## maricite NaFePO4, calculated at 300 K
r2SCAN+U results
cubic anharmonicity of the forces at classical thermal amplitudes as a percentage of the harmonic term: 14
percentage share of four-phonon interactions in the scattering of heat-conducting phonons: 17
percentage contribution of tunneling to thermal conductivity: 30